Mg₈Pd₂Sn₃ [Cmmm, #65]
functional: r²SCAN
unit cell volume (Z = 2): 578.2 Å³

ScCr₂AlO₆ [R3, #146]
functional: GGA-PBEsol
unit cell volume (hexagonal axes, Z = 3): 293.3 Å³

Tl₂TcBr₆ [Fm3̄m, #225]
functional: r²SCAN+rVV10
unit cell volume (Z = 4): 1070 Å³

Ge₂Sb₂Te₅ [Cm, #8]
functional: GGA-PBEsol
unit cell volume: 538.4 Å³
number of formula units Z: 2
volume per atom: 29.91 Å³

Rh₂₁Pd₆Ni [P4mm, #99]
functional: GGA-PBE
conventional cell volume: 398.2 Å³
number of formula units Z: 1

SiO₂ [I4/m, #87]
functional: rigid-ion Morse (force field)
conventional cell volume (Z = 8): 256.1 Å³

Zr2Ag [Immm]
functional: HSE06
unit cell volume (6 atoms): 128.4 Å³

Zn₄Te₂SSe [Cm, #8]
functional: r²SCAN
unit cell volume: 396.2 Å³
number of formula units Z: 2
volume per atom: 24.76 Å³